Compound & Space group & Theory & Remark & Result \\
\hline
Ra2CdSeO6 & Fm-3m & r²SCAN & - & cell volume V (40 atoms) 571.7 Å³; volume per atom 14.29 Å³ \\
YScF$_6$ & Imma & PBE & - & volume of the conventional unit cell (32 atoms) 742.7 Å³ \\
Zn$_5$CdO$_6$ & R32 & OFR2 & - & volume of the conventional unit cell (hexagonal axes, 36 atoms) 432.9 Å³; volume per atom 12.03 Å³ \\
FePtNi & P3m1 & PET-OMat-S (machine-learned potential) & - & unit cell volume (3 atoms) 39.17 Å³ \\
Y$_2$CuO$_4$ & I4/mmm & MACE-MPA-0 (machine-learned potential) & - & volume of the unit cell (14 atoms) 178.4 Å³ \\
CoNi3Sn4 & R3 & LDA & - & unit-cell volume (hexagonal axes, Z = 3) 364.3 Å³ \\
Zr3SnO8 & P-43m & r²SCAN & - & unit cell volume (12 atoms) 134.9 Å³; volume per atom 11.24 Å³ \\
Pb$_5$C$_4$Ge & Imm2 & TPSS & - & volume of the unit cell 435.3 Å³; number of formula units Z 2 \\
WTi$_2$VC$_4$ & C2/m & PBEsol & - & unit cell volume 154.5 Å³; number of formula units Z 2 \\
BaHfBi2 & R-3m & PET-OMat-S (machine-learned potential) & - & cell volume V (hexagonal axes, Z = 3) 415.2 Å³ \\
TaTi$_5$ & P6/mmm & PET-OMat-S (machine-learned potential) & - & volume of the unit cell (Z = 1) 104.3 Å³ \\
Ga$_7$P$_3$N$_3$Sb & R3m & PBEsol & - & unit cell volume (hexagonal axes) 719.5 Å³; number of formula units Z 3 \\
Nb$_4$TeSe & Imma & r2SCAN+D3(BJ) & - & unit-cell volume 491.0 Å³; number of formula units Z 4; volume per atom 20.46 Å³ \\
Ag$_2$SbOF$_5$ & Imm2 & r²SCAN & doubtful: two programs disagree under PBEsol & volume of the conventional unit cell (18 atoms) 335.7 Å³ \\
Ti$_2$MoCu & P4/mmm & EAM (force field) & doubtful: it relaxed to a cell whose proportions differ from the given one's by over 8% & unit cell volume (4 atoms) 63.06 Å³ \\
paraelectric SbSI & Pnma & BEEF-vdW & - & unit-cell volume (Z = 4) 415.9 Å³; volume per atom 34.66 Å³ \\
Tl2O & R-3m & HSE06+D3 & - & volume of the unit cell (hexagonal axes) 389.5 Å³; number of formula units Z 6; volume per atom 21.64 Å³ \\
LaAgTe & P4/nmm & HISS & - & unit cell volume 179.7 Å³; number of atoms in the cell 6 \\
trigonal Ti$_2$C & R$\bar{3}$m & r²SCAN & - & unit-cell volume (hexagonal axes, Z = 3) 118.7 Å³ \\
HfAu$_2$ & I4/mmm & r2SCAN+D4 & - & unit-cell volume 109.3 Å³; number of formula units Z 2 \\
AgCu2Sn & Ama2 & r²SCAN & - & unit cell volume (16 atoms) 252.7 Å³ \\
Sn$_2$GeTa$_4$O$_{13}$ & P1 & PBEsol & - & volume of the conventional unit cell (20 atoms) 295.0 Å³ \\
CdO & Fm-3m & PBE+D3(BJ) & - & unit cell volume 105.2 Å³; number of atoms in the cell 8 \\
In$_4$SbP$_3$ & P$\bar{4}$3m & r²SCAN & - & unit-cell volume 223.4 Å³; number of formula units Z 1 \\
Pb$_3$HgSn$_2$S$_6$ & C2/m & PBEsol & - & cell volume V (24 atoms) 590.4 Å³ \\
Mg$_3$Ga$_2$Se$_6$ & P1 & r2SCAN+rVV10 & - & unit cell volume 280.9 Å³; number of formula units Z 1 \\
MgGa$_2$Se$_2$Te$_2$ & C2 & LDA & - & unit cell volume 383.0 Å³; number of atoms in the cell 14 \\
B$_2$NP & P3m1 & r²SCAN & - & conventional cell volume (Z = 1) 35.15 Å³ \\
RuPtAl$_2$ & P4/mmm & PBEsol & - & unit cell volume 54.11 Å³; number of atoms in the cell 4; volume per atom 13.53 Å³ \\
NaCdAs & P$\bar{6}$m2 & SCAN & - & cell volume V (Z = 1) 77.96 Å³ \\
AuI$_2$Cl & P2$_1$/m & r2SCAN+rVV10 & - & conventional cell volume 254.1 Å³; number of formula units Z 2; volume per atom 31.76 Å³ \\
Ta2NbC3 & P-3m1 & LDA & - & volume of the conventional unit cell (Z = 1) 65.05 Å³ \\